Computed values

Crystal; Functional; Remark; Result
zinc germanium phosphide (101) with a copper gallium diselenide (101) overlayer, fit 2; r2SCAN+rVV10; -; "work of separation 1.22 J/m²; shortest distance across 2.17 Å; interface dipole -0.05 eV"
MnPd (001) with a neodymium monoselenide (100) overlayer; r2SCAN+rVV10; -; "work of separation 2.23 J/m²; shortest distance across 3.00 Å; contact potential -1.67 eV"
Fm-3m ThN(110) on Ia-3 In2O3(110); r2SCAN+rVV10; this method failed a lab check: work of separation; work of separation 3.60 J/m²
R-3m Bi(01-12) on Fm-3m Mg2Sn(110); r2SCAN+rVV10; this method failed a lab check: work of separation; work of separation 0.79 J/m²